First-principles data

Within r2SCAN+rVV10, Mn2TiSe3 (Pm, no. 6) is found to have a net spin moment of 0.00 μB/atom.
Within r²SCAN, Ti2Fe4Al3 (P-3m1, no. 164) is found to have a net spin moment of 0.11 μB/atom.
Tm3Y13O24 (P1) was studied in r²SCAN (remark: 4f moments left out), where its net spin moment equals 0.00 μB/atom.
Within r2SCAN+rVV10, Ti14SnV8CH3Se42 (R3, no. 146) (remark: the magnetic order is undecided) is found to have a net spin moment of 0.09 μB/atom.
Within PBEsol+SOC, V2TiReS8 (Pmm2, no. 25) is found to have a net spin moment of 0.09 μB/atom.
Ca2NiNbO6 (P21/m) was studied in r²SCAN, where its net spin moment equals 0.00 μB/atom.
Within r²SCAN, Cr5Rh6Ga (Immm, no. 71) is found to have a net spin moment of 0.00 μB/atom.
Within r2SCAN+rVV10, La2EuGe2S8 (Cc) is found to have a net spin moment of 0.54 μB/atom.
Within r2SCAN+rVV10, Pb2TeSe (R-3m, no. 166) is found to have a net spin moment of 0.00 μB/atom.
Within HSEsol, Y2Co5P2 (P4/mmm, no. 123) is found to have a net spin moment of 0.57 μB/atom.
Within r²SCAN, FeNi12Ag3 (P4/mmm, no. 123) is found to have a net spin moment of 0.66 μB/atom.
Fe2O(PO4) (C2/c, no. 15) was studied in HSE, where its net spin moment equals 0.00 μB/atom.
Within HSE, CoNiAl (P3m1, no. 156) (remark: doubtful: the cell isn't fully relaxed) is found to have a net spin moment of 0.87 μB/atom.
LaSi (Cmcm) was studied in r²SCAN, where its net spin moment equals 0.00 μB/atom.
Within PBEsol+SOC, Ir5Co (P4/mmm) is found to have a net spin moment of 0.23 μB/atom.
Within r²SCAN, Ni3SiS4 (C2) is found to have a net spin moment of 0.00 μB/atom.
Within revPBE+D3, C15 LaRh2 is found to have a net spin moment of 0.00 μB/atom.
Within r2SCAN+D4, TiNbTe4 (P2/c, no. 13) (remark: the magnetic order is undecided) is found to have a net spin moment of 0.13 μB/atom.
Sc3Ni2In4 (P-6, no. 174) was studied in r²SCAN, where its net spin moment equals 0.00 μB/atom.
Fr2U3S8 (C2/m, no. 12) was studied in r2SCAN+rVV10, where its net spin moment equals 0.00 μB/atom.
Within r²SCAN, Ru3Pt5 (P4/mmm) is found to have a net spin moment of 0.11 μB/atom.
Within r²SCAN, Y3Ag2 (I4/mmm, no. 139) is found to have a net spin moment of 0.00 μB/atom.
AgTcH2F8 (P-1, no. 2) was studied in r2SCAN+rVV10, where its net spin moment equals 0.17 μB/atom.